We ran r²SCAN+rVV10 on monoclinic C10H8Br2Cl2CuN2 [No. 14] and found that its magnetic moment per atom is 0.00 Bohr magnetons per atom.
We ran r²SCAN+U+rVV10 on orthorhombic Sc2TiO5 [No. 36] and found that its largest principal value of the r2SCAN+U BTE lattice thermal conductivity tensor at 300 K is 10.05 W m⁻¹ K⁻¹ and its vdW-corrected r²SCAN+U gain in phonon thermal conductivity at 300 K with all elements monoisotopic is 0.15 %.
When a substitutional Si impurity at the Ga site in cubic spinel ZnGa2O4 is calculated with HSE06 (remark: further charges may be stable), the (0/+) level relative to the valence band maximum is 4.37 eV and the (0/+) level's depth below the conduction band minimum is 0.03 eV.
When trigonal Mg4CdSe5 [No. 156] is calculated with HSE06, the theoretical minimum direct energy gap is 2.58 eV.
We ran r2SCAN on tetragonal Sr2Pd3CuGe4 [No. 115] and found that its Sr-4d N(E_F) per eV per Sr atom is 0.41, its Pd-4d N(E_F) per eV per Pd atom is 0.26, its Cu-3d N(E_F) per eV per Cu atom is 0.16, its Ge-4s N(E_F) per eV per Ge atom is 0.050 and its Ge-4p N(E_F) per eV per Ge atom is 0.52.
When tetragonal ThAu2Ge2 [No. 139] is calculated with r2SCAN, the absolute value of the nuclear quadrupole coupling constant of germanium is 27.2 MHz and the highest NQR transition frequency for Ge is 4.53 MHz.
We ran r²SCAN with HSE06 band edges on an Al vacancy in cubic GaAl3As4 [No. 215] (growth conditions giving the lowest defect formation energy) (remark: further charges may be stable) and found that its formation energy for E_F in the middle of the band gap is 2.96 eV.
When Ta3Co [Cmmm] (at 8 GPa) is calculated with HSE06, the mean density of states in a window of roughly ±0.2 eV centred on E_F is 0.784 states/eV per atom and the Fermi velocity averaged over the Fermi surface is 3.860 10⁵ m/s.